DFT results

AlMn2Na5F12 in #14 by r2SCAN+U => ρ 3.30 g/cm³, ΔE vs. competing phases 29 meV per atom
V2SiO4 in #227 by r2SCAN+U => ρ 4.61 g/cm³, ΔE vs. competing phases -43 meV per atom
bcc calcium by r2SCAN meta-GGA => ρ 1.54 g/cm³, ΔE vs. competing phases 16 meV per atom, electronic density of states at the Fermi level N(EF) 1.51 per eV per atom [experiment: density 1.52 g/cm³ (bcc, 753 K)]
Ru2SiGe in R-3m, 4 + 4 superlattice by r2SCAN meta-GGA => ρ 9.637 g/cm³, mean nearest-neighbour distance 2.514 Å, lattice parameter a 4.193 Å, unit-cell parameter c 41.13 Å, mean interatomic distance between silicon and its 8 nearest neighbouring atoms 2.541 Å, mean interatomic distance between germanium and its 8 nearest neighbouring atoms 2.597 Å
Fr2PuBr6 in Fm-3m by r2SCAN+rVV10 => ρ 5.77 g/cm³, ΔHf (incl. SOC) -1.894 eV/atom
BiLaSbO6 in #15 by r2SCAN+rVV10 => ρ 7.49 g/cm³, ΔE vs. competing phases 40 meV per atom, atomisation energy per atom 5.08 eV/atom
VTaGe2 in #15 by r2SCAN meta-GGA => ρ 9.97 g/cm³, ΔE vs. competing phases 29 meV per atom, atomisation energy per atom 5.42 eV/atom, electronic density of states at the Fermi level N(EF) 0.45 per eV per atom
MoGe in P4/mmm, no spin by r2SCAN+rVV10 => ρ 9.29 g/cm³, atomisation energy per atom 5.12 eV/atom, electronic density of states at the Fermi level N(EF) 0.305 per eV per atom
Bi4Ba8O17 in #8 by r2SCAN meta-GGA => ρ 7.01 g/cm³, ΔE vs. competing phases 10 meV per atom, atomisation energy per atom 4.72 eV/atom
Be2GaAlSbAsTe2 in R3m by r2SCAN+rVV10 => ρ 4.88 g/cm³, atomisation energy per atom 3.56 eV/atom
HfMgAl2 in P4/mmm by r2SCAN meta-GGA => ρ 5.947 g/cm³, mean nearest-neighbour distance 2.924 Å, lattice parameter a 4.194 Å, unit-cell parameter c 4.075 Å, ⟨dNN⟩ (Mg site, 12-fold coordination) 2.938 Å
Ti4Mg2ScC2 in #166 by r2SCAN meta-GGA => ρ 3.50 g/cm³, ΔE vs. competing phases 38 meV per atom, atomisation energy per atom 5.07 eV/atom, electronic density of states at the Fermi level N(EF) 0.44 per eV per atom
glassy indium gallium oxide (Ga/(In+Ga) = 0.34) by r2SCAN+rVV10 (remark: a learned potential made the glass) => mass density 6.40 g/cm³
mercury pyroantimonate in #15 by r2SCAN meta-GGA => ρ 8.94 g/cm³, ΔE vs. competing phases 19 meV per atom, atomisation energy per atom 3.52 eV/atom
Pt18Ti4Sc5 in #216 by r2SCAN meta-GGA => ρ 15.12 g/cm³, ΔE vs. competing phases 149 meV per atom, atomisation energy per atom 6.18 eV/atom, electronic density of states at the Fermi level N(EF) 0.69 per eV per atom
Ga2Te2S in #9 by r2SCAN+rVV10 => ρ 4.99 g/cm³, ΔE vs. competing phases 27 meV per atom, atomisation energy per atom 3.34 eV/atom
Co5Mn7Po2 in #38 by r2SCAN meta-GGA => ρ 7.63 g/cm³, atomisation energy per atom 3.74 eV/atom, electronic density of states at the Fermi level N(EF) 0.389 per eV per atom
LiBaSeF in #129 by DFT (PBEsol) => ρ 4.831 g/cm³, mean nearest-neighbour distance 2.594 Å, lattice parameter a 4.250 Å, unit-cell parameter c 9.220 Å, ⟨dNN⟩ (Ba site, 4-fold coordination) 2.611 Å
anti-bixbyite calcium nitride by r2SCAN meta-GGA => ρ 2.66 g/cm³, ΔE vs. competing phases -63 meV per atom, atomisation energy per atom 4.13 eV/atom [experiment: density 2.67 g/cm³ (cubic, 298 K)]
VSn8Hg7Ag16Se32 in #1 by r2SCAN+rVV10 => ρ 6.33 g/cm³, ΔE vs. competing phases 34 meV per atom, atomisation energy per atom 3.01 eV/atom
ZnGeN2 in P-4m2 by r2SCAN meta-GGA => ρ 6.11 g/cm³, ΔE vs. competing phases 50 meV per atom, atomisation energy per atom 4.02 eV/atom
MoMn3As3 in C2/m by r2SCAN+rVV10 => ρ 6.99 g/cm³, ΔE vs. competing phases 38 meV per atom, atomisation energy per atom 4.01 eV/atom, electronic density of states at the Fermi level N(EF) 0.43 per eV per atom
glassy Ge0.44Te0.28Se0.23Sb0.05 by r2SCAN+rVV10 (remark: a learned potential made the glass) => mass density 5.273 g/cm³, E 27.622 GPa, average coordination number Z 2.947, average bond length d_avg 2.636 Å, formation energy E_f -0.019 eV/atom
Sn2InAg8 in #12 by DFT (PBEsol) => ρ 10.01 g/cm³, mean nearest-neighbour distance 2.894 Å, lattice parameter b 4.072 Å, unit-cell parameter c 6.710 Å, cell angle beta (conventional cell) 105.9 deg, ⟨dNN⟩ (Ag site, 12-fold coordination) 2.955 Å